DFT results

With SOGGA, we obtain for tetragonal BaLa$_{2}$O$_{2}$ [I4/mmm, #139] a volume of the unit cell of 327.5 Å³ and a number of formula units Z of 2.

With PBEsol, we obtain for tetragonal LaGa$_{5}$Pb [P4/nmm, #129] a volume of the unit cell of 304.9 Å³ and a number of atoms in the cell of 14.

Calculations on rhombohedral MgMnTa$_{2}$Se$_{6}$ [R3, #146] with r2SCAN+rVV10 yield a volume of the unit cell (hexagonal axes) of 661.2 Å³ and a number of formula units Z of 3.

Calculations on monoclinic GeSi$_{2}$N$_{4}$ [Pm, #6] with GFN1-xTB (tight binding) yield a volume of the unit cell (Z = 2) of 165.1 Å³ and a volume per atom of 11.80 Å³.

Calculations on HgZnTe2 [I-42d] with PBEsol yield a volume of the unit cell (16 atoms) of 495.0 Å³ and a volume per atom of 30.94 Å³.

Calculations on Pb2CdSnSe4 [R-3m] with HSE06 yield a volume of the unit cell (hexagonal axes, 24 atoms) of 652.2 Å³ and a volume per atom of 27.17 Å³.

Calculations on orthorhombic Ge$_{2}$BiSb$_{3}$S$_{8}$ [C222, #21] with r2SCAN yield a volume of the unit cell (28 atoms) of 656.4 Å³.

Calculations on SnF2 [P4/nmm] with r2SCAN yield a volume of the unit cell of 89.09 Å³ and a number of atoms in the cell of 6.

With r2SCAN+rVV10, we obtain for rhombohedral TlBiSe$_{2}$ (thallium bismuth diselenide) [R3m, #160] a volume of the unit cell (hexagonal axes, Z = 3) of 356.8 Å³.

With r2SCAN, we obtain for orthorhombic Sr$_{2}$OF$_{2}$ [Cmmm, #65] a volume of the unit cell (10 atoms) of 169.6 Å³.

With rev-vdW-DF2, we obtain for tetragonal NaHO [P4/nmm, #129] a volume of the unit cell (6 atoms) of 64.77 Å³.

Calculations on rhombohedral In$_{2}$Ga$_{2}$As$_{3}$Sb [R3m, #160] with PET-MAD-S 1.6 (machine-learned potential) yield a volume of the unit cell (hexagonal axes) of 651.3 Å³ and a number of atoms in the cell of 24.

Calculations on triclinic Mn$_{2}$GeWO$_{6}$ [P$\bar{1}$, #2] with HSE06 yield a volume of the unit cell of 218.6 Å³ and a number of formula units Z of 2.

Calculations on hexagonal Ru$_{3}$Ir [P$\bar{6}$m2, #187] with PBEsol yield a volume of the unit cell of 53.94 Å³ and a number of atoms in the cell of 4.

With LAK, we obtain for dilithium tungstate-I a volume of the unit cell (hexagonal axes, Z = 18) of 1704 Å³.

With HSE06, we obtain for triclinic Os$_{2}$Sb$_{2}$TeS [P$\bar{1}$, #2] a volume of the unit cell (12 atoms) of 242.5 Å³.

With r2SCAN+U, we obtain for tetragonal CaCuMg$_{6}$O$_{8}$ [P4/mmm, #123] a volume of the unit cell (Z = 1) of 159.8 Å³.

Calculations on trigonal IrPt$_{4}$Ag$_{3}$ [P3m1, #156] with PBEsol yield a volume of the unit cell of 123.4 Å³ and a number of formula units Z of 1.

With PBEsol, we obtain for hexagonal Ca$_{3}$AuIn$_{3}$Ge$_{2}$ [P$\bar{6}$2m, #189] a volume of the unit cell (9 atoms) of 206.4 Å³.

With HSE06, we obtain for orthorhombic CdB$_{2}$O$_{4}$ (cadmium metaborate) [Pccn, #56] a volume of the unit cell (56 atoms) of 581.3 Å³ and a volume per atom of 10.38 Å³.

With SevenNet-l3i5 (machine-learned potential), we obtain for trigonal Hf$_{3}$Nb$_{3}$Al$_{2}$C$_{4}$ [P3m1, #156] a volume of the unit cell (Z = 1) of 173.8 Å³ and a volume per atom of 14.48 Å³.

With r2SCAN, we obtain for hexagonal Ni$_{4}$GeSi [P$\bar{6}$m2, #187] a volume of the unit cell of 66.55 Å³ and a number of formula units Z of 1.

Calculations on trigonal Ni$_{3}$AuInBi [P3m1, #156] with r2SCAN yield a volume of the unit cell of 93.42 Å³ and a number of atoms in the cell of 6.

Calculations on monoclinic Pu$_{4}$PI$_{5}$ [C2/m, #12] with r2SCAN+U yield a volume of the unit cell (20 atoms) of 734.0 Å³.